Simulation summary

CaMn(SeO₄)₂ (#148) by r²SCAN+U shifted to the HSE06 gap => onset of direct absorption at 1 per μm 4.93 eV, computed onset above band gap 1.02 eV, onset of direct absorption at 10 per μm 5.63 eV, direct absorption at 589 nm 0.00 per μm, efficiency of an ideal solar cell 0.5 μm thick by direct absorption 0.0 %
NaEuP₂O₇ (#14) by r²SCAN shifted to the HSE06 gap => onset of direct absorption at 1 per μm 3.00 eV, computed onset above band gap 0.07 eV, onset of direct absorption at 10 per μm 3.03 eV, direct absorption at 589 nm 0.00 per μm, efficiency of an ideal solar cell 0.5 μm thick by direct absorption 4.5 %